Calculated properties

Crystal  Space group  Functional  Result
YRh2Al10  Cmcm, No. 63  DFT-r2SCAN  unit cell volume 833.6 Å³; number of atoms in the cell 52
FeS16  P-4  DFT-PBE  unit cell volume (Z = 1) 983.3 Å³
Nb2CN  R-3m, No. 166  PET-OMAD-S (machine-learned potential)  unit cell volume (hexagonal axes, Z = 3) 130.0 Å³
B3Al2N3P2  R3m, No. 160  r2SCAN+SOC  unit cell volume (hexagonal axes, 30 atoms) 316.2 Å³
Pb3Mo2O9  R-3m, No. 166  r2SCANh  unit cell volume (hexagonal axes, 42 atoms) 543.1 Å³
W2SSe3  P3m1  CHGNet 0.3.0+D3(BJ) (machine-learned potential)  unit cell volume 116.4 Å³; number of formula units Z 1; volume per atom 19.40 Å³
FeCo10B3  Fm-3m, No. 225  DFT-r2SCAN  unit cell volume (112 atoms) 1107 Å³
RaPb2F6  I4/mmm, No. 139  r2SCAN+rVV10  unit cell volume (18 atoms) 331.0 Å³